First-principles data

Q: What does r2SCAN+U give for monoclinic Cl<sub>2</sub>Fe<sub>2</sub>MgMo<sub>2</sub>O<sub>8</sub> (space group C2/m)?
A: The 3d-projected electron count per Fe site in the occupied bands is 6.1, the DOS-weighted average of E − E<sub>VBM</sub> over occupied Fe 3d states is -3.43 eV, the 4d-projected electron count per Mo site in the occupied bands is 3.4, the DOS-weighted average of E − E<sub>VBM</sub> over occupied Mo 4d states is -5.51 eV, the 2p-projected electron count per O site in the occupied bands is 4.9 and the DOS-weighted average of E − E<sub>VBM</sub> over occupied O 2p states is -3.98 eV.

Q: What does r2SCAN+U give for orthorhombic CuCoMnO<sub>4</sub> (copper cobalt manganese oxide) (space group C222<sub>1</sub>)?
A: The magnetic moment per atom is 0.00 μB per atom.

Task: estimate the r2SCAN meta-GGA result for monoclinic Nb<sub>4</sub>C<sub>5</sub> (niobium carbide) (space group Pm).
Answer: ⟨γ⟩_Wulff 1.42 J/m^2, flatness of the equilibrium crystal habit 1.03, elongation of the equilibrium crystal shape 1.03, equilibrium crystal shape (ECS) sphericity Ψ 0.83 and energy of formation for a particle 5 nanometres in size -0.149 eV per atom

Task: estimate the r2SCAN meta-GGA result for SrOsO3 (space group C2/m).
Answer: Sr-site V<sub>zz</sub> 1.07 ×10²¹ V/m², η of the EFG at Sr 0.55, abs(C<sub>Q</sub>) for Sr 7.87 MHz and highest ν<sub>NQR</sub>(Sr) 1.28 MHz

Q: What does r2SCAN meta-GGA give for orthorhombic Y<sub>3</sub>GaS<sub>6</sub> (yttrium gallium sulfide) (space group Cmc2<sub>1</sub>)?
A: The longitudinal piezoelectric e constant maximised over direction is 0.11 C/m2, the effective d<sub>33</sub> along the optimum direction is 1.4 pC/N, the largest piezoelectric shear constant d is 2.9 pC/N, the magnitude of the hydrostatic piezoelectric strain constant is 1.1 pC/N, the max. longitudinal piezo voltage constant g is 12.6 mV m/N and the maximum thickness-mode electromechanical coupling coefficient k_t² is 0.1 %.

Q: What does r2SCAN meta-GGA give for orthorhombic Mo-Ir-Pt compound Mo<sub>2</sub>IrPt (space group Pmmm)?
A: The avg. Bader vol. (Mo) is 12.9 Å^3, the avg. Bader vol. (Ir) is 16.7 Å^3 and the avg. Bader vol. (Pt) is 17.4 Å^3.

Q: What does r2SCAN+D3(BJ) give for orthorhombic C<sub>2</sub>SiV<sub>4</sub> (space group Cmcm)?
A: The density of states N(E) averaged over approximately E<sub>F</sub> ± 0.4 eV is 0.548 states/eV per atom.

Task: estimate the DFT-LDA result for Sr2ScO3H (space group I4mm).
Answer: average ε<sub>∞</sub> 4.186, directionally averaged long-wavelength refractive index 2.046 and n<sub>e</sub> − n<sub>o</sub> -0.017

Q: What does HSE06 hybrid DFT give for the (10-11) surface plane of beta-MoSi<sub>2</sub> (top layer 2 Si, then Si, from the bulk band edges)?
A: The surface electron affinity χ is 4.25 eV.

Q: What does r2SCAN meta-GGA give for the (101) surface of CrRu5Al4 (space group P4/mmm) (11.6 Å film) (remark: doubtful)?
A: The work function Φ is 3.98 eV.

Task: estimate the r2SCAN meta-GGA result for orthorhombic Cs<sub>2</sub>SrI<sub>4</sub> (cesium strontium iodide) (space group Pbca).
Answer: crystallographic density D<sub>x</sub> 3.61 g/cm³ and cohesive energy E<sub>c</sub> 3.03 eV per atom

Task: estimate the r2SCAN+rVV10 result for monoclinic CrPS<sub>3</sub>Te (space group C2/m).
Answer: Cr root mean square displacement (1D RMSD) at 298 K 0.103 Å, P root mean square displacement (1D RMSD) at 298 K 0.104 Å, Te root mean square displacement (1D RMSD) at 298 K 0.104 Å and S root mean square displacement (1D RMSD) at 298 K 0.124 Å

Task: estimate the r2SCAN+rVV10 result for hexagonal CrSe<sub>2</sub> (chromium selenide) (space group P6<sub>3</sub>/mmc).
Answer: heat of formation -0.54 eV per atom

Q: What does r2SCAN meta-GGA give for orthorhombic AmVO<sub>4</sub> (americium vanadium oxide) (space group Fddd)?
A: The energy above the convex hull is 0.0 meV/atom, the cohesive energy E<sub>c</sub> is 6.07 eV per atom, the crystallographic density D<sub>x</sub> is 6.95 g/cm³ and the formation energy with SOC is -3.039 eV per atom.

Task: estimate the r2SCAN+U result for CoPO4 (space group P21/c).
Answer: heat of formation -1.88 eV per atom

Q: What does r2SCAN meta-GGA give for MgZr5In6 (space group C2/m)?
A: The K<sub>0</sub> is 93 GPa.

Q: What does r2SCAN+rVV10 give for SrO(100)/AlNbO<sub>4</sub>(20-1), fit 2?
A: The work of separation is 1.31 J/m^2, the shortest film–substrate distance is 1.96 Å and the interface dipole Δ is -1.35 eV.

Task: estimate the r2SCAN+SOC result for CdTc2O8 (space group P-3m1).
Answer: valence-band spin splitting 0.00 meV, spin-splitting coefficient α<sub>VB</sub> 0.00 eV Å, spin splitting Δ<sub>CB</sub> 0.00 meV and spin-splitting parameter α of the conduction band 0.00 eV Å

Q: What does r2SCAN meta-GGA give for orthorhombic Ca<sub>2</sub>PuO<sub>4</sub> (calcium plutonium oxide) (space group Pbam)?
A: The E(VB) − E(VB−1) in the spin channel of the valence-band maximum is 0.00 eV.

Q: What does r2SCAN meta-GGA give for monoclinic ZrMoSb<sub>4</sub> (zirconium molybdenum antimonide) (space group Cm)?
A: The g(E<sub>F</sub>) is 0.069 per eV per atom.

Q: What does r2SCAN meta-GGA give for rhombohedral Nb<sub>2</sub>O<sub>6</sub>Pb (space group R3m)?
A: The 6s-projected electron count per Pb site in the occupied bands is 1.8, the DOS-weighted average of E − E<sub>VBM</sub> over occupied Pb 6s states is -5.27 eV, the 6p-projected electron count per Pb site in the occupied bands is 0.8, the DOS-weighted average of E − E<sub>VBM</sub> over occupied Pb 6p states is -2.55 eV, the 4d-projected electron count per Nb site in the occupied bands is 2.5 and the DOS-weighted average of E − E<sub>VBM</sub> over occupied Nb 4d states is -3.61 eV.

Q: What does HSE06 hybrid DFT give for trigonal Ba<sub>3</sub>OSe<sub>2</sub> (space group P-3m1) (in the Ba<sub>3</sub>OS<sub>2</sub> lattice)?
A: The calculated E<sub>gap</sub> is 2.62 eV.

Task: estimate the r2SCAN+U result for rhombohedral ScAlCr<sub>2</sub>O<sub>6</sub> (scandium aluminum chromium oxide) (space group R3).
Answer: V/N 9.9 Å^3/atom

Q: What does r2SCAN meta-GGA give for monoclinic Mg-Ga-Sn compound Mg<sub>6</sub>GaSn<sub>5</sub> (space group P2/m) (remark: metallic, and in good metals electrons carry most of the heat)?
A: The B/G is 4.66, the longitudinal sound velocity is 3.66 km s⁻¹, the S-wave velocity V<sub>S</sub> is 1.49 km s⁻¹, the Debye velocity is 1.69 km s⁻¹, the Debye temperature θ<sub>D</sub> is 178 K and the minimum lattice thermal conductivity is 0.46 W/m-K.

Q: What does r2SCAN meta-GGA give for trigonal Ca<sub>3</sub>Sn<sub>3</sub>O<sub>4</sub> (calcium tin oxide) (space group P-3m1)?
A: The V/N is 18.2 Å^3/atom.

Task: estimate the r2SCAN+rVV10 result for rhombohedral Ba-Pt compound Ba<sub>3</sub>Pt<sub>2</sub> (space group R-3m).
Answer: orbital-resolved DOS at E<sub>F</sub> for Ba 5d (eV⁻¹ per Ba atom) 0.38 and orbital-resolved DOS at E<sub>F</sub> for Pt 5d (eV⁻¹ per Pt atom) 0.031

Q: What does r2SCAN meta-GGA give for cubic Sr-In compound Sr<sub>11</sub>In<sub>7</sub> (space group Fm-3m)?
A: The elastic stiffness C11 is 45.8 GPa, the elastic stiffness C12 is 15.6 GPa and the elastic stiffness C44 is 17.8 GPa.

Q: What does r2SCAN+rVV10 give for SiSe<sub>2</sub>(110)/AgAlS<sub>2</sub>(101)?
A: The work of separation is 0.23 J/m^2, the shortest film–substrate distance is 2.73 Å and the interface dipole Δ is -0.77 eV.

Task: estimate the r2SCAN+U result for wolframite-type FeO<sub>4</sub>W.
Answer: mean Fe spin magnetic moment including the spin polarization it induces 4 μB

Task: estimate the GGA-PBEsol result for orthorhombic Mo<sub>2</sub>IrB<sub>2</sub> (molybdenum iridium boride) (space group Pnnm).
Answer: crystallographic density D<sub>x</sub> 12.20 g/cm³, energy above the convex hull of competing phases 41 meV/atom and DOS at the Fermi level 0.49 per eV per atom

Q: What does r2SCAN+rVV10 give for KLuS<sub>2</sub>(10-14)/Rb<sub>2</sub>HgO<sub>2</sub>(001)?
A: The work of separation is 0.51 J/m^2, the shortest film–substrate distance is 2.31 Å and the interface dipole Δ is 4.08 eV.

Task: estimate the r2SCAN+U result for trigonal CaAgCrF<sub>6</sub> (calcium silver chromium fluoride) (space group P-31c).
Answer: shear modulus μ 14.8 GPa, Young's modulus 40.3 GPa, lateral contraction ratio ν 0.36, crystallographic density D<sub>x</sub> 3.99 g/cm³, modulus of hydrostatic compression 37.1 GPa and A<sub>U</sub> 1.5